Simulation summary

We ran PBE+U on the magnesium cobalt oxide MgCo2O4 [Fd-3m, no. 227] and found that its cell volume is 542.1 Å³, its number of atoms in the cell is 56 and its volume per atom is 9.680 Å³.

When LiCa4Ga6Al6 [Im-3m] is calculated with DFT-r2SCAN, the cell volume is 677.3 Å³ and the number of atoms in the cell is 34.